Computed values

| Crystal | Space group | Theory | Result |
|---|---|---|---|
| MoPt8 | I4/mmm | GFN1-xTB (tight binding) | elastic stiffness c44 21.24 GPa; Poisson's ratio (Voigt–Reuss–Hill average) 0.454; polycrystalline P-wave velocity 3.331 km/s; S-wave velocity of the polycrystalline material 0.966 km/s; Debye temperature derived from elastic moduli 126.0 K |
| Ti3Ni4As4 | I-42m, no. 121 | DFT-LDA | calculated maximum gap around the Fermi energy 0.837 eV; calculated energy gap between occupied and unoccupied states 0.837 eV |